Computed values

hexagonal ZrN (space group No. 194) was studied in phonons alone in r2SCAN, at 300 K, where its electron MFP at 300 K from r²SCAN equals 8.5 nm.
Within phonons alone in r2SCAN, at 300 K, orthorhombic NiSi (space group No. 62) is found to have an electron MFP at 300 K from r²SCAN of 14.4 nm.
KAu3In4 (space group C2/m) was studied in phonons alone in r2SCAN, at 300 K, where its electron MFP at 300 K from r²SCAN equals 5.2 nm.